{"compound": "(10-10) NiAs-type chromium antimonide surface", "system": "Sb-terminated, with 2 Cr beneath", "method": "r²SCAN", "E_vac − EF [eV]": 5.0}